## CsIr2Si2 in I4/mmm
r2SCAN results
unit cell volume (10 atoms): 242.7 Å³
volume per atom: 24.27 Å³

## AlLa2MoO6 in R-3
r2SCAN results
conventional cell volume (hexagonal axes): 362.7 Å³
number of formula units Z: 3
volume per atom: 12.09 Å³

## AlB4Cr4In in C2/m
OFR2 results
unit cell volume: 198.7 Å³
number of formula units Z: 2
volume per atom: 9.934 Å³

## C3Ta2V in Immm
PBE results
volume of the conventional unit cell (Z = 2): 127.2 Å³

## Pb2SeTe in Pmc2_1
r2SCAN results
remark: doubtful: it relaxed to a cell whose proportions differ from the given one's by over 8%
unit cell volume: 312.9 Å³
number of formula units Z: 2

## Pt3RuSi4Zr2 in P-4m2
MS-PBEl results
cell volume: 159.1 Å³
number of atoms in the cell: 10

## HfTiO4 in Pmmm
PBE results
unit-cell volume (12 atoms): 142.3 Å³

## Co2FeNb in P4/mmm
PBEsol results
remark: not the ground state
volume of the unit cell: 49.21 Å³
number of atoms in the cell: 4